Nd2Co3Al9 (Cmcm, #63), neutral missing cobalt atom, in the cobalt-rich limit, 8e position at fractional coordinates 0.33, 0, 0 by DFT-r2SCAN => defect formation energy 2.18 eV
TlCuI2Br6 (P-1, #2) by r2SCAN+rVV10 => E_above_hull 73 meV/atom, cohesive energy per atom 2.13 eV/atom, volumetric mass density 5.31 g/cc, ΔHf (incl. SOC) -0.293 eV/atom
Ba2CaGa2P4 (C2/m, #12) by r2SCAN+rVV10 => E_above_hull 0.0 meV/atom, cohesive energy per atom 4.05 eV/atom, volumetric mass density 4.31 g/cc
cubic diamond (C) by LAK => computed band gap 4.70 eV [experimental value: band gap = 5.33 eV (diamond)]
Y3RhZn2 (P4/mmm, #123) by MACE-MPA-0 (machine-learned potential) => heat of formation -0.54 eV/atom
CaTl3 (Pm-3m, #221) by DFT-r2SCAN => Ca–Tl nearest-neighbor distance 3.41 angstrom
3C-Ag(111) grown on orthorhombic SrZnO2(001) by r2SCAN+rVV10 => minimum interfacial distance 2.27 angstrom, potential step due to the interface dipole 0.95 eV
HfAgAu6 (C2/m, #12) by DFT-r2SCAN => Hf 5d orbital occupancy per atom 3.1, occupied Hf 5d band centre relative to EF -3.45 eV, Ag 4d orbital occupancy per atom 9.9, occupied Ag 4d band centre relative to EF -4.50 eV, Au 5d orbital occupancy per atom 9.7, occupied Au 5d band centre relative to EF -4.76 eV
C3H9AlO9 (R-3, #148) by r2SCAN+rVV10 => phonon free energy at 50 K 190 meV/atom, phonon free energy at 100 K 189 meV/atom, phonon free energy at 200 K 183 meV/atom, phonon free energy at 298 K 172 meV/atom, phonon free energy at 600 K 118 meV/atom, phonon free energy at 1000 K 6 meV/atom
Sc3Mn2Si3 (Cmcm, #63) by DFT-r2SCAN => heat of formation -0.72 eV/atom
HfZrRuRh (F-43m) by DFT-r2SCAN => single-crystal elastic constant C11 219 GPa, single-crystal elastic constant C12 176 GPa, single-crystal elastic constant C44 64.2 GPa
K4Y3NpSe8 (R-3m, #166) by r2SCAN+rVV10 shifted to the HSE06 gap => computed absorption edge offset above Eg 0.05 eV, direct optical absorption onset E_onset at 10 μm⁻¹ 4.04 eV, optical absorption coefficient for vertical transitions at a wavelength of 589 nm 0.91 per μm, ideal PCE at 0.5 μm absorber thickness (direct transitions only) 19.6 %
Mg(ClO4)2·2H2O (C2/m, #12) by r2SCAN+rVV10 => mh* along b 3.4 m₀, mh* (⊥ ab plane) 10 m₀, effective mass of holes in the a direction 30 m₀
In2HfF11 (Ibam, #72) by DFT-r2SCAN (remark: has imaginary modes) => most negative phonon frequency -50 cm⁻¹, max. phonon frequency 638 cm⁻¹
Y2AuIn (P4/mmm, #123) by AM05 => V/N 24.1 Å^3/atom
cubic Cu3VS4(110) grown on hexagonal WS2(0001) by r2SCAN+rVV10 => minimum interfacial distance 2.18 angstrom
YZrNi8B2 (P6/mmm) by DFT-r2SCAN => hyperbolic bandwidth 0.00 eV, average interband contribution to Im(ε) in the 800–2500 nm range 51
BaZnSe2 (Pmc21) by r2SCAN+rVV10 => average net Bader charge per Ba atom 1.45 e, average net Bader charge per Zn atom 0.77 e, average net Bader charge per Se atom -1.11 e
Sr2BiAlSe5 (Cmc2_1, #36), T = 300 K by r2SCAN+rVV10 => 50% quantile of the κL-weighted phonon frequency distribution 34 cm⁻¹, 90% quantile of the κL-weighted phonon frequency distribution 125 cm⁻¹
Li4UO5 (I4/m), (101) surface, ending in Li over O, from the bulk band edges by DFT-HSE06 => surface ionization potential (IP) 6.07 eV
Ga2BiAsO8 (Cmmm), on the lattice of Ga2BiSbO8 by DFT-PBEsol (remark: doubtful: differences from other cells or methods may come from unequal k-meshes, smearings or other settings) => minimum optical phonon frequency ω_min at the Γ point (imaginary modes negative) 100.5 cm⁻¹
Ce3Pm2HoN6 (C2/m, #12) by DFT-r2SCAN => net magnetization M excluding the 4f moments of promethium and holmium 0.00 μB per formula unit
Na2GeSiS4 (Pmn21) by r2SCAN shifted to the HSE06 gap => refractive index extrapolated to infinite wavelength 2.27, ε_inf 5.13, 589 nm refractive index 2.45, optical birefringence (λ → ∞) 0.357, 589 nm birefringence 0.587, reciprocal dispersive power 7.4
LiPN2 (I-42d) by DFT-HSE06 => computed band gap 5.14 eV
BaPdAlSi2 (I4mm, #107) by DFT-HSE06 => minimum optical phonon frequency ω_min at the Γ point (imaginary modes negative) 82.39 cm⁻¹
C5H13N3O3 (P-1, #2), +2% biaxial strain parallel to (001) by rVV10 => strain energy per atom 0.746 meV/atom, average of the two in-plane principal stresses (tension taken as positive) 0.799 GPa
Sc6Au5Ga (Cmmm, #65) by DFT-r2SCAN => average net Bader charge per Sc atom 1.62 e, average net Bader charge per Au atom -1.74 e, average net Bader charge per Ga atom -1.05 e
CaMgIn2 (P4/mmm, #123) by DFT-r2SCAN => worst-axis resistivity scaling figure of merit ρ0 × λ 11.6 ×10⁻¹⁶ Ω m²
niobium silicon oxide glass (Si/(Nb+Si) = 0.42) by r2SCAN+rVV10 (remark: a learned potential made the glass; the cells have voids) => specific mass 3.37 g/cc
ScP on AlN(000-1) by r2SCAN with HSE06 band edges (remark: this method failed its lab check) => electron injection barrier 2.03 eV, hole injection barrier 3.58 eV
Hf3SiC (Pm-3m, #221) by DFT-r2SCAN => minimum optical phonon frequency ω_min at the Γ point (imaginary modes negative) -70.61 cm⁻¹
HfCoGe (Pnma), (101) surface, ending in Ge over 2 Hf by DFT-r2SCAN => specific surface energy 1.91 J m-2